Calculated properties

r²SCAN gives Cs2LiAgTe4 (space group I-4m2) a density of 5.12 g/cm³, an energy above competing phases of 43 meV/atom, a cohesive energy of 2.65 eV/atom and a states at Fermi level of 0.44 per eV per atom.

GGA-PBEsol gives IrAgCu2 (space group I-4m2) a resistivity times mean free path, ρλ (along c) of 23.90 10⁻¹⁶ Ω m².